Simulation summary

Ga2Au3Ag4 (C2/m) | DFT-r2SCAN | optical dielectric constant (real part, 633 nm): -19 | Im(ε) at 633 nm: 13
NiLa2Ca (Cmcm) | DFT-r2SCAN | optical dielectric constant (real part, 633 nm): -2.7 | Im(ε) at 633 nm: 19
Hf2Al (P63/mmc) | DFT-r2SCAN | optical dielectric constant (real part, 633 nm): 3.2 | Im(ε) at 633 nm: 17
CuBa2N2 (I4/mmm) | DFT-r2SCAN | optical dielectric constant (real part, 633 nm): 3.5 | Im(ε) at 633 nm: 1.9
PtNiCoTi (Pmmm) | DFT-r2SCAN | optical dielectric constant (real part, 633 nm): 7.3 | Im(ε) at 633 nm: 56
Cr2WV3 (P4/mmm) | DFT-r2SCAN | optical dielectric constant (real part, 633 nm): 7.7 | Im(ε) at 633 nm: 30
Mo3V3Ta2 (Immm) | DFT-r2SCAN | optical dielectric constant (real part, 633 nm): -4.1 | Im(ε) at 633 nm: 27
SnPd5Y6 (Cmmm) | DFT-r2SCAN | optical dielectric constant (real part, 633 nm): -2.3 | Im(ε) at 633 nm: 8.9
Pt7Al2Sn (I4/mmm) | DFT-r2SCAN | optical dielectric constant (real part, 633 nm): -5.9 | Im(ε) at 633 nm: 25
La4Sb2PTe (P2/m) | r2SCAN+rVV10 | optical dielectric constant (real part, 633 nm): 8.7 | Im(ε) at 633 nm: 7.3
TbB2 (P6/mmm) | DFT-r2SCAN | optical dielectric constant (real part, 633 nm): 3.0 | Im(ε) at 633 nm: 7.6
In2ScCa (P4/mmm) | DFT-r2SCAN | optical dielectric constant (real part, 633 nm): 0.88 | Im(ε) at 633 nm: 25